{"compound": "Li₈Fe₃Pd₉ intermetallic", "space_group": "P4/mmm, No. 123", "method": "r2SCAN", "remark": "the magnetic order is undecided", "largest atomic moment [μB]": 3.19, "magnetisation [T]": 0.42, "size of the spin polarisation at Fermi level [%]": 29, "lead of parallel spins over the best other order [meV per magnetic atom]": 1}
{"compound": "ordered Ga₀.₅Al₀.₅Sb", "space_group": "R3m, No. 160", "system": "(112̄0) slab, 8.7 Å thick film", "method": "PBEsol", "calculated smallest direct gap [eV]": 0.962}
{"compound": "calcium imide", "space_group": "R3m, No. 160", "method": "r²SCAN+rVV10", "volume [Å³/atom]": 11.1}
{"compound": "0.96-micron-thick Al₂AsSb with 1E15/cm³ doping", "method": "VASP (PBE)", "breakdown voltage [V]": 31.0, "log10 of the tunnelling current at breakdown [A/cm²]": -5.21, "electrons' ionisation threshold [eV]": 2.34, "electrons' drift velocity at breakdown [10⁷ cm/s]": 0.624}
{"compound": "Ag3CuF6", "space_group": "P21/c", "method": "r²SCAN+rVV10", "largest atomic moment [μB]": 0.91, "magnetisation [T]": 0.18, "size of the spin polarisation at Fermi level [%]": 80, "lead of parallel spins over the best other order [meV per magnetic atom]": 8}
{"compound": "MgCdZnO₃ (magnesium cadmium zinc oxide)", "space_group": "P3m1, No. 156", "system": "+1% (0001) biaxial strain, out-of-plane dimension fixed", "method": "r2SCAN", "lowest optical phonon at the zone centre (negative if imaginary) [cm⁻¹]": 34.12}
{"compound": "BiPaO4", "space_group": "I41/amd", "method": "r2SCAN", "electronic permittivity": 6.40, "lowest optical vibration [cm⁻¹]": 74, "highest vibration at Γ, with the longitudinal shift [cm⁻¹]": 633}
{"compound": "α-CoV2O6", "space_group": "C2/m", "method": "r²SCAN+U", "density [g/cm³]": 4.24, "energy above competing phases [meV/atom]": -17}